Computed values

According to DFT-r2SCAN, CoNi14Ir (space group Amm2) has an average volume per atom of 10.9 Å³ per atom.

At the vdW-DF3-opt2 level, TiSnS2Se2 (space group P1) shows an average volume per atom of 22.9 Å³ per atom.

According to r2SCAN+rVV10, La3YTe6 (space group P21/c) has an average volume per atom of 35.8 Å³ per atom.

At the r2SCANh level, W2Sb4O13 (space group P1) shows an average volume per atom of 13.4 Å³ per atom.